Computed values

compound  space group  functional  depth of the other spin channel's band edge below the valence band maximum [eV]  conduction band edge splitting ΔEc between spin channels [eV]
AgTi4(PO4)6  P-1, No. 2  DFT-r2SCAN  0.07  2.87
CeMnI6  P-31m  r2SCAN+U+rVV10  0.02  0.06
MgRhF6  R-3, No. 148  DFT-r2SCAN  0.35  2.26
Ba4ScU3O12  C2/m, No. 12  r2SCAN+U  2.78  0.20